Compound	Symmetry	Functional	Result
triclinic AuBiTl₂Cl₆	P1, triclinic	r2SCAN+rVV10 shifted to the HSE06 gap	index of refraction at 47° to the b-axis for a wavelength of 589 nm 2.17; refractive index n at 17° from [100] (λ = 589 nm) 2.19; principal refractive index at 589 nm (axis nearly normal to the ab plane) 2.27
monoclinic EuFr₂P₂O₇	C2/c, monoclinic	r2SCAN shifted to the HSE06 gap	index of refraction at 589 nm for light polarized perpendicular to the ab-plane 1.68; refractive index along the a axis at 589 nm 1.70; refractive index at 589 nm for light polarized along b 1.70